First-principles data

| crystal | symmetry | system | theory | surface energy [J m⁻²] | experiment |
|---|---|---|---|---|---|
| Ba2AuGe | Amm2 | (001) surface | PBE | 0.3 | - |
| LuIn | P4/mmm | (110) surface | PBE | 0.9 | - |
| BaRu2AsP | P4/mmm | (001) surface | r2SCAN | 0.7 | - |
| BaTh3Cu2Ge4 | R-3m | (0001) surface, terminated at a different atomic plane | r2SCAN | 1.1 | - |
| ThOs2 | Fd-3m | (111) surface, another cut | r2SCAN | 2.1 | - |
| ZB gallium arsenide | - | (110) surface, film thickness 8.1 Å | PBE | 0.6 | surface energy 0.86 J/m² (zinc-blende, (110) face) |
| tetragonal sodium alanate | - | (001) surface | r2SCAN | 0.2 | - |
| CaZrGa2Pb2 | Amm2 | (010) surface, film thickness 8.7 Å | PET-MAD-S 1.6 (machine-learned potential) | 0.8 | - |